monoclinic CsCaFe₂Cl₈ (cesium calcium iron chloride) (space group C2/m, no. 12)
functional: r2SCAN
average iron spin moment with its induced spin polarisation included: 4.49 μB

rhombohedral MgCaO₂ (magnesium calcium oxide) (space group R-3m, no. 166), -1.6% biaxial strain parallel to (0001)
functional: PBEsol
strain energy: 5.443 meV per atom
half-trace of the in-plane stress tensor (compression negative): -4.895 GPa

cubic SrPtP (strontium platinum phosphide) (space group P2₁3, no. 198)
functional: r2SCAN
shear modulus μ: 34.6 GPa
elastic modulus: 92.4 GPa
Poisson ratio: 0.34
mass density: 7.96 g/cc
K: 94.6 GPa
universal elastic anisotropy (AU): 0.31

triclinic RbRu₂P₄O₁₄ (space group P-1, no. 2)
functional: r2SCAN
ΔHf: -2.02 eV atom⁻¹

In2MoSbO8 (space group Cmmm)
functional: r2SCAN+U
stiffness matrix element C44: 66.9 GPa
stiffness matrix element C55: 121 GPa
stiffness matrix element C66: 33.8 GPa

monoclinic RbThF₅ (rubidium thorium fluoride) (space group P2₁/c, no. 14)
functional: PBE0
average volume per atom: 16.9 Å³ per atom

tetragonal Sn₃O₄ (tritin tetroxide) (space group P4₂/mbc, no. 135)
functional: r2SCAN
largest phonon frequency in the Brillouin zone: 621 cm-1
average phonon frequency ⟨ω⟩: 299 cm-1
Debye temperature θD from the average phonon frequency: 573 K
largest phonon band gap: 20 cm-1
zero-point energy correction: 55.5 meV per atom
cV(298 K): 0.339 J g⁻¹ K⁻¹

hexagonal Na₂Cd₂GeSn (space group P-6m2, no. 187)
functional: SevenNet-l3i5 (machine-learned potential)
remark: without LO-TO splitting
highest phonon wavenumber at q = 0 (without LO–TO splitting): 166 cm-1

orthorhombic PdPt₃Sn₄S₄ (palladium platinum tin sulfide) (space group Pca2₁, no. 29), (010) facet, slab: large
functional: the study of adsorption in HSE06+D4 (starting from r2SCAN+rVV10's structures)
CO adsorption energy (HSE06+D4): -0.85 eV

C5H6N2NiO6 (space group P-1)
functional: r2SCAN+U+rVV10
stiffness matrix element C44: 28.7 GPa
stiffness matrix element C55: 34.7 GPa
stiffness matrix element C66: 9.4 GPa
stiffness matrix element C14: -7.0 GPa
stiffness matrix element C15: -18.8 GPa
stiffness matrix element C16: 0.4 GPa

hexagonal YNi₆Ge₄ (yttrium nickel germanide) (space group P-6m2, no. 187)
functional: r2SCAN
plasma energy ħω_p: 3.1 eV
⟨v_F²⟩^(1/2): 0.29 ×10⁶ m/s
density of states at the Fermi level for both spins: 0.61 per eV per atom
electron-phonon interaction constant λel-ph: 0.33
electron–phonon transport coupling constant λtr: 0.33
phonon energy ħω where cumulative λtr(ω) reaches λtr/2: 18 meV

monoclinic intermetallic Mn₃Fe₉NiPt₂ (space group Cm, no. 8)
functional: HSE06
computed Eg: 0.00 eV